GaSe on ZrNBr was studied in r²SCAN+rVV10 with HSE06 band edges, where its CBO (GaSe relative to ZrNBr) equals 1.08 eV.

Within r²SCAN+rVV10 with HSE06 band edges, a bilayer with MoSeTe on top of WSeS is found to have a CBO (MoSeTe relative to WSeS) of 0.533 eV.

Within r²SCAN+rVV10 with HSE06 band edges, a bilayer with SnS on top of WSTe is found to have a CBO (SnS relative to WSTe) of 0.0615 eV.

a bilayer with In2Se3-tet on top of SnSe was studied in r²SCAN+rVV10 with HSE06 band edges, where its CBO (In2Se3-tet relative to SnSe) equals -0.808 eV.

Within r²SCAN+rVV10 with HSE06 band edges, a bilayer with YOI on top of MoTe2 is found to have a CBO (YOI relative to MoTe2) of 1.24 eV.

Sb2Te2Se on PtSe2 was studied in r²SCAN+rVV10 with HSE06 band edges, where its CBO (Sb2Te2Se relative to PtSe2) equals -0.412 eV.

Within r²SCAN+rVV10 with HSE06 band edges, a bilayer with GeBi2Te4 on top of CdI2 is found to have a CBO (GeBi2Te4 relative to CdI2) of -1.12 eV.

Within r²SCAN+rVV10 with HSE06 band edges, PbI2 on CdI2 is found to have a CBO (PbI2 relative to CdI2) of -0.699 eV.